Simulation summary

InGeAsS (P3m1, no. 156) by r2SCAN+rVV10 → number of electrons in occupied 5s states per In atom 1.0, barycentre of the filled part of the In 5s band referenced to the valence band edge E$_{v}$ -6.56 eV, number of electrons in occupied 5p states per In atom 1.6, number of electrons in occupied 4s states per Ge atom 1.3, barycentre of the filled part of the Ge 4s band referenced to the valence band edge E$_{v}$ -9.12 eV, number of electrons in occupied 4p states per Ge atom 2.6
C$_{4}$H$_{2}$ClF$_{6}$N$_{3}$O (P-1, no. 2) by r2SCAN+rVV10 → number of electrons in occupied 2p states per C atom 1.7, barycentre of the filled part of the C 2p band referenced to the valence band edge E$_{v}$ -7.06 eV, number of electrons in occupied 1s states per H atom 0.4, barycentre of the filled part of the H 1s band referenced to the valence band edge E$_{v}$ -7.80 eV, number of electrons in occupied 2p states per O atom 4.5, barycentre of the filled part of the O 2p band referenced to the valence band edge E$_{v}$ -4.67 eV
ScMg$_{6}$Zn$_{6}$ (Immm, no. 71) by r2SCAN meta-GGA → number of electrons in occupied 3d states per Sc atom 2.3, occupied Sc 3d band centre relative to E$_{F}$ -1.21 eV, number of electrons in occupied 3d states per Zn atom 10, occupied Zn 3d band centre relative to E$_{F}$ -7.78 eV
Rb$_{2}$HgMnBr$_{6}$ (C2/m, no. 12) by r2SCAN+U+rVV10 → number of electrons in occupied 4p states per Rb atom 6.0, barycentre of the filled part of the Rb 4p band referenced to the valence band edge E$_{v}$ -9.87 eV, number of electrons in occupied 5d states per Hg atom 10, barycentre of the filled part of the Hg 5d band referenced to the valence band edge E$_{v}$ -6.26 eV, number of electrons in occupied 3d states per Mn atom 5.2, barycentre of the filled part of the Mn 3d band referenced to the valence band edge E$_{v}$ -3.61 eV
BeInF$_{3}$ (Pnma, no. 62) by r2SCAN meta-GGA → number of electrons in occupied 5s states per In atom 1.7, barycentre of the filled part of the In 5s band referenced to the valence band edge E$_{v}$ -1.69 eV, number of electrons in occupied 5p states per In atom 0.5, barycentre of the filled part of the In 5p band referenced to the valence band edge E$_{v}$ -4.20 eV, number of electrons in occupied 2p states per F atom 5.6, barycentre of the filled part of the F 2p band referenced to the valence band edge E$_{v}$ -4.64 eV
ScTi5Rh6 (Cmmm) by r2SCAN meta-GGA → number of electrons in occupied 3d states per Sc atom 1.8, occupied Sc 3d band centre relative to E$_{F}$ -2.64 eV, number of electrons in occupied 3d states per Ti atom 2.7, occupied Ti 3d band centre relative to E$_{F}$ -2.62 eV, number of electrons in occupied 4d states per Rh atom 8.3, occupied Rh 4d band centre relative to E$_{F}$ -3.35 eV
Pd$_{8}$Si$_{2}$Sb (C2/m, no. 12) by r2SCAN meta-GGA → number of electrons in occupied 4d states per Pd atom 9.3, occupied Pd 4d band centre relative to E$_{F}$ -3.23 eV, number of electrons in occupied 3p states per Si atom 2.7, occupied Si 3p band centre relative to E$_{F}$ -4.67 eV, number of electrons in occupied 5s states per Sb atom 1.6, occupied Sb 5s band centre relative to E$_{F}$ -10.23 eV
Ba$_{6}$AgIn$_{5}$ (Cmmm, no. 65) by r2SCAN meta-GGA → number of electrons in occupied 5p states per In atom 2.7, occupied In 5p band centre relative to E$_{F}$ -1.01 eV
PtTiF$_{6}$ (C2/m, no. 12) by r2SCAN+rVV10 → number of electrons in occupied 5d states per Pt atom 8.2, barycentre of the filled part of the Pt 5d band referenced to the valence band edge E$_{v}$ -1.10 eV, number of electrons in occupied 3d states per Ti atom 1.8, barycentre of the filled part of the Ti 3d band referenced to the valence band edge E$_{v}$ -5.41 eV, number of electrons in occupied 2p states per F atom 5.5, barycentre of the filled part of the F 2p band referenced to the valence band edge E$_{v}$ -4.83 eV
Ti$_{4}$Ta$_{2}$NbMo$_{2}$ (P-1, no. 2) by r2SCAN meta-GGA → number of electrons in occupied 4d states per Mo atom 5.5, occupied Mo 4d band centre relative to E$_{F}$ -1.83 eV
Rh$_{6}$Al$_{2}$B (Fm-3m, no. 225) by r2SCAN meta-GGA → number of electrons in occupied 4d states per Rh atom 8.2, occupied Rh 4d band centre relative to E$_{F}$ -2.80 eV, number of electrons in occupied 3p states per Al atom 2.0, occupied Al 3p band centre relative to E$_{F}$ -3.73 eV, number of electrons in occupied 2p states per B atom 2.3, occupied B 2p band centre relative to E$_{F}$ -5.23 eV
MgGe(SO$_{4}$)$_{3}$ (R3c, no. 161) by r2SCAN meta-GGA → number of electrons in occupied 4s states per Ge atom 0.6, barycentre of the filled part of the Ge 4s band referenced to the valence band edge E$_{v}$ -10.61 eV, number of electrons in occupied 4p states per Ge atom 1.1, barycentre of the filled part of the Ge 4p band referenced to the valence band edge E$_{v}$ -7.74 eV, number of electrons in occupied 3p states per S atom 1.2, barycentre of the filled part of the S 3p band referenced to the valence band edge E$_{v}$ -6.32 eV
Hg$_{3}$Te$_{2}$IBr (C2/m, no. 12) by r2SCAN+rVV10 → number of electrons in occupied 5d states per Hg atom 9.9, barycentre of the filled part of the Hg 5d band referenced to the valence band edge E$_{v}$ -6.30 eV, number of electrons in occupied 5s states per Te atom 1.9, barycentre of the filled part of the Te 5s band referenced to the valence band edge E$_{v}$ -10.93 eV, number of electrons in occupied 5p states per Te atom 4.5, barycentre of the filled part of the Te 5p band referenced to the valence band edge E$_{v}$ -2.23 eV
Ho(C$_{2}$O$_{4}$)F·4H$_{2}$O (C2/c, no. 15) by r2SCAN+rVV10 → number of electrons in occupied 5d states per Ho atom 1.1, barycentre of the filled part of the Ho 5d band referenced to the valence band edge E$_{v}$ -3.67 eV, number of electrons in occupied 1s states per H atom 0.4, barycentre of the filled part of the H 1s band referenced to the valence band edge E$_{v}$ -6.41 eV, number of electrons in occupied 2p states per C atom 1.9, barycentre of the filled part of the C 2p band referenced to the valence band edge E$_{v}$ -6.00 eV
AuGe (Fddd, no. 70) by r2SCAN meta-GGA → number of electrons in occupied 5d states per Au atom 9.5, occupied Au 5d band centre relative to E$_{F}$ -5.07 eV, number of electrons in occupied 4s states per Ge atom 1.7, occupied Ge 4s band centre relative to E$_{F}$ -8.19 eV, number of electrons in occupied 4p states per Ge atom 2.6, occupied Ge 4p band centre relative to E$_{F}$ -3.78 eV
C$_{2}$H$_{12}$ClNNa$_{2}$O$_{8}$P$_{2}$ (P2$_{1}$/m, no. 11) by r2SCAN+rVV10 → number of electrons in occupied 2p states per C atom 3.2, barycentre of the filled part of the C 2p band referenced to the valence band edge E$_{v}$ -4.20 eV, number of electrons in occupied 3p states per P atom 1.3, barycentre of the filled part of the P 3p band referenced to the valence band edge E$_{v}$ -5.19 eV, number of electrons in occupied 2p states per O atom 5.0, barycentre of the filled part of the O 2p band referenced to the valence band edge E$_{v}$ -2.88 eV
BiInSnO$_{6}$ (P4$_{2}$nm, no. 102) by r2SCAN meta-GGA → number of electrons in occupied 6s states per Bi atom 1.0, barycentre of the filled part of the Bi 6s band referenced to the valence band edge E$_{v}$ -8.99 eV, number of electrons in occupied 6p states per Bi atom 1.1, barycentre of the filled part of the Bi 6p band referenced to the valence band edge E$_{v}$ -4.03 eV, number of electrons in occupied 5s states per In atom 0.5, barycentre of the filled part of the In 5s band referenced to the valence band edge E$_{v}$ -5.06 eV
CaCuMnTe$_{3}$ (P2$_{1}$/m, no. 11) by r2SCAN+rVV10 → number of electrons in occupied 3d states per Cu atom 9.8, occupied Cu 3d band centre relative to E$_{F}$ -2.60 eV, number of electrons in occupied 3d states per Mn atom 5.4, occupied Mn 3d band centre relative to E$_{F}$ -3.40 eV, number of electrons in occupied 5s states per Te atom 1.9, occupied Te 5s band centre relative to E$_{F}$ -11.22 eV
SrPt$_{2}$SnSb (P4/nmm, no. 129) by r2SCAN meta-GGA → number of electrons in occupied 5s states per Sb atom 1.7, occupied Sb 5s band centre relative to E$_{F}$ -10.17 eV, number of electrons in occupied 5p states per Sb atom 3.7, occupied Sb 5p band centre relative to E$_{F}$ -3.96 eV
Ba$_{3}$Ag$_{2}$Au$_{4}$ (C2/m, no. 12) by r2SCAN meta-GGA → number of electrons in occupied 5p states per Ba atom 6.0, occupied Ba 5p band centre relative to E$_{F}$ -14.13 eV, number of electrons in occupied 4d states per Ag atom 9.9, occupied Ag 4d band centre relative to E$_{F}$ -4.96 eV, number of electrons in occupied 5d states per Au atom 9.8, occupied Au 5d band centre relative to E$_{F}$ -4.48 eV
Ti2AlN (P63/mmc) by r2SCAN meta-GGA → number of electrons in occupied 3d states per Ti atom 2.7, occupied Ti 3d band centre relative to E$_{F}$ -2.47 eV, number of electrons in occupied 3p states per Al atom 2.4, occupied Al 3p band centre relative to E$_{F}$ -2.96 eV, number of electrons in occupied 2p states per N atom 4.1, occupied N 2p band centre relative to E$_{F}$ -5.52 eV
NaBCl$_{4}$ (I-42m, no. 121) by r2SCAN meta-GGA → number of electrons in occupied 2p states per B atom 2.1, number of electrons in occupied 3p states per Cl atom 5.3, barycentre of the filled part of the Cl 3p band referenced to the valence band edge E$_{v}$ -1.98 eV
SrRu$_{2}$Si$_{2}$ (Fddd, no. 70) by r2SCAN meta-GGA → number of electrons in occupied 4d states per Ru atom 7.7, occupied Ru 4d band centre relative to E$_{F}$ -2.40 eV, number of electrons in occupied 3p states per Si atom 2.8, occupied Si 3p band centre relative to E$_{F}$ -3.17 eV
Y3Au3Sb4 (I-43d) by r2SCAN meta-GGA → number of electrons in occupied 4d states per Y atom 2.1, barycentre of the filled part of the Y 4d band referenced to the valence band edge E$_{v}$ -2.56 eV, number of electrons in occupied 5d states per Au atom 9.6, barycentre of the filled part of the Au 5d band referenced to the valence band edge E$_{v}$ -5.22 eV, number of electrons in occupied 5s states per Sb atom 1.6, barycentre of the filled part of the Sb 5s band referenced to the valence band edge E$_{v}$ -9.22 eV